| Compound | Symmetry | System | Method | Remark | Result |
|---|---|---|---|---|---|
| NaAlW2O8 | C2/c | - | DFT (r2SCAN) | - | vibrational entropy (50 K) 25 J/(mol K); vibrational entropy (100 K) 76 J/(mol K); vibrational entropy (200 K) 173 J/(mol K); vibrational entropy (298 K) 252 J/(mol K); vibrational entropy (600 K) 424 J/(mol K); vibrational entropy (1000 K) 566 J/(mol K) |
| a-Te-In-Se (17 at.% In and 8 at.% Se, balance Te) | - | - | r2SCAN+rVV10 | a learned potential made the glass | vibrational entropy at 300 K 6.00 k_B per atom; zero-point energy 17.5 meV/atom |
| Ni-Si metallic glass (34 at.% Si, balance Ni) | - | - | DFT (r2SCAN) | a learned potential made the glass | states at Fermi level 0.44 per eV per atom; bare Sommerfeld coefficient 1.2 ×10⁻⁴ k_B/K per atom |
| Cs3PaPu2S6 | C2/m | - | r2SCAN+rVV10 | - | energy above hull 0.0 meV/atom; cohesive energy 4.82 eV/atom; states at Fermi level 0.68 per eV per atom; unenhanced Sommerfeld coefficient 19.3 mJ/(mol K²); density 6.02 g/cm³; formation energy with spin-orbit coupling -1.880 eV/atom |
| amorphous aluminum silicon oxide (Al0.72Si0.28O1.64) | - | - | r2SCAN+rVV10 | a learned potential made the glass | vibrational entropy at 300 K 1.60 k_B per atom; zero-point energy 95.3 meV/atom |
| Pd4Ge | P-1 | - | r2SCAN, harmonic | - | ratio of the lowest phonon gap's upper edge to its lower (1 if there is no gap) by r2SCAN 1; zero-point energy by r2SCAN 25.4 meV per atom; vibrational entropy at 298 K by r2SCAN 192.0 J/(mol K) |
| BaCa4Co2N4 | P4/ncc | - | DFT (r2SCAN) | - | vibrational entropy (50 K) 22 J/(mol K); vibrational entropy (100 K) 79 J/(mol K); vibrational entropy (200 K) 194 J/(mol K); vibrational entropy (298 K) 280 J/(mol K); vibrational entropy (600 K) 455 J/(mol K); vibrational entropy (1000 K) 592 J/(mol K) |
| Co2Cu2Al | I4/mmm | (001) surface, slab thickness = 21.3 Å | PBEsol+DMFT | - | electronic heat capacity coefficient γ 29.410 mJ/(mol K²) |